DFT results

Al4TeSeS2 [P3m1] by LDA → volume of the unit cell 189.9 Å³, number of formula units Z 1
ZrGe2N4 [R3m] by GGA-PBEsol → cell volume (hexagonal axes) 476.3 Å³, number of atoms in the cell 42